crystal	space group	case	method	remark	Seebeck coefficient at 900 K (doping 1e+18 per cm³) [μV/K]	Seebeck coefficient at 900 K (doping 1e+19 per cm³) [μV/K]	Seebeck coefficient at 900 K (doping 1e+20 per cm³) [μV/K]	Seebeck coefficient at 900 K (doping 1e+21 per cm³) [μV/K]
hexagonal Ca2CuMg2P3	P6_3/mmc	electron carriers	HSE06 with spin–orbit coupling	-	-630	-442	-250	-103
tetragonal AlB2Rh5Sc2	P4/mbm	electron carriers	r²SCAN with spin–orbit coupling	The undoped crystal's own electrons and holes change the coefficient by 10 μV/K or more up to 10²¹ per cm³ at 300 K, up to 10²¹ at 600 K and up to 10²¹ at 900 K, and the second set's often at heavier doping and lower temperature too. Those values, of which some even have their sign reversed, hang on the overlap, and on giving electrons and holes the same relaxation time. r2SCAN can close a real gap. HSE06 gives these bands no gap	28	28	28	15
ZnB4O7	Cmcm	electrons	HSE06 with spin–orbit coupling	-	-591	-394	-207	-85
alpha-La2S3	-	p-type carriers	HSE06 with spin–orbit coupling	-	736	538	342	156
MgSiO3	Pbcn	holes	HSE06 with spin–orbit coupling	-	785	587	388	189
BiInS2	R-3m	holes	r²SCAN with spin–orbit coupling	The undoped crystal's own electrons and holes change the coefficient by 10 μV/K or more up to 10²¹ per cm³ at 300 K, up to 10²¹ at 600 K and up to 10²¹ at 900 K, and the second set's often at heavier doping and lower temperature too. Those values, of which some even have their sign reversed, hang on the overlap, and on giving electrons and holes the same relaxation time. r2SCAN can close a real gap. HSE06 gives these bands no gap	-5	-5	-5	-7
Zr(H2PO4)(PO4)·2H2O	P21	electrons	HSE06 with spin–orbit coupling	The electrons are so heavy that they may hop rather than move in bands, which the calculation assumes	-819	-621	-423	-227
tetragonal Ag2CdO4	I4_1/a	p-type carriers	r²SCAN with spin–orbit coupling	The undoped crystal's own electrons and holes change the coefficient by 10 μV/K or more up to 10¹⁹ per cm³ at 900 K, and the second set's often at heavier doping and lower temperature too. Those values, of which some even have their sign reversed, hang on the gap, and on giving electrons and holes the same relaxation time. r2SCAN usually makes a gap too narrow. HSE06 gives these bands a gap of 2.15 eV; The holes are so heavy that they may hop rather than move in bands, which the calculation assumes	-198	582	494	297
trigonal Cl6InNa3	P-31c	electron carriers	HSE06 with spin–orbit coupling	-	-600	-403	-212	-53
rhombohedral GaO6Sc3	R-3	p-type carriers	r²SCAN with spin–orbit coupling	-	856	657	459	262
Ag2InBSe4	I-4	holes	HSE06 with spin–orbit coupling	-	768	570	372	179
Bi2Se3	C2/m	holes	HSE06 with spin–orbit coupling	-	-97	343	292	123